Computed values

formula	symmetry	method	result
C18H16N2O	#2	r2SCAN+rVV10	conventional cell volume (74 atoms) 660.1 Å³
LiCuO	I4/mmm	LDA+U	conventional cell volume 259.7 Å³; number of formula units Z 8; volume per atom 10.82 Å³